Computed values

Hg₄MgSeS₄ (I4̄)
functional: r2SCAN+rVV10
unit-cell volume: 510.8 Å³
number of formula units Z: 2

MnP₂ (manganese diphosphide) (P6/mmm)
functional: MS0
remark: not the ground state; doubtful: this method may have relaxed the cell to another structure than the given one
unit-cell volume: 47.32 Å³
number of formula units Z: 1

Bi₃SnNa (R3m)
functional: r2SCAN+rVV10
unit-cell volume (hexagonal axes, 15 atoms): 497.6 Å³

Sn₃Ca (Pm3̄m)
functional: PBEsol
unit-cell volume: 103.1 Å³
number of formula units Z: 1
volume per atom: 25.78 Å³

B₃PS₆ (R3)
functional: r2SCAN+rVV10
unit-cell volume (hexagonal axes, 30 atoms): 740.7 Å³
volume per atom: 24.69 Å³

2H-barium manganite (P6₃/mmc)
functional: r2SCAN+U+rVV10
unit-cell volume: 134.7 Å³
number of atoms in the cell: 10
volume per atom: 13.47 Å³

Be₄MgS₂Se₃ (Imm2)
functional: r2SCAN
unit-cell volume: 351.8 Å³
number of atoms in the cell: 20

AlCuBaH₆ (F4̄3m)
functional: PBE
unit-cell volume: 431.0 Å³
number of atoms in the cell: 36
volume per atom: 11.97 Å³